Pr₂Ti₂O₅S₂ (I4/mmm, No. 139); r2SCAN; directionally averaged high-frequency permittivity 6.20